Calculated properties

rhombohedral CoSc₂TiO₆ in R3, #146 by r2SCAN+U → minimum titanium–oxygen bond distance d_min 1.90 angstrom, minimum cobalt–oxygen bond distance d_min 2.03 angstrom, minimum scandium–oxygen bond distance d_min 2.04 angstrom
hexagonal SrFe₃Cr₉O₁₉ in P6₃/mmc, #194 by r2SCAN+U → density of states effective mass for electrons 5.3 m_0, CB effective density of states at room temperature 3.1e+20 cm⁻³, E(next same-spin CB) − E(lowest CB) 0.00 eV, separation between the spin-up and spin-down conduction band minima 1.69 eV, effective mass of holes 13 m_0, density-of-states mass md* for holes 5.1 m_0
cubic Cu₆SnWSe₈ in F4̄3m, #216, Sb incorporated on the Sn sublattice, at the allowed chemical potentials that minimize its formation energy by r2SCAN with HSE06 band edges (remark: further charges may be stable) → E_form at the VBM (q = 0) 0.04 eV, E_form at the VBM (q = -1) 1.15 eV
ScAg5Zn6 in Immm by DFT-r2SCAN → average QTAIM atomic volume of Sc 11.4 Å³, average QTAIM atomic volume of Ag 18.5 Å³, average QTAIM atomic volume of Zn 14.8 Å³